Within HSE06 hybrid DFT, N on O's site in ZnZrNb2O8 in P2 (site 2e at 0.28 0.8 0.81) (remark: further charges may be stable) is found to have a transition level ε(3+/1+) measured from the VBM of 1.77 eV, a transition level ε(3+/1+) measured down from the CBM of 3.09 eV, a transition level ε(1+/1−) measured from the VBM of 2.07 eV and a transition level ε(1+/1−) measured down from the CBM of 2.79 eV.